Simulation summary

Formula  Symmetry  Functional  Result
WV2TaC4  Pmm2, orthorhombic  DFT (PBEsol)  unit cell volume 77.90 Å³; number of formula units Z 1
TaPd6Al  P4/mmm  EAM (force field)  volume of the conventional unit cell (8 atoms) 123.6 Å³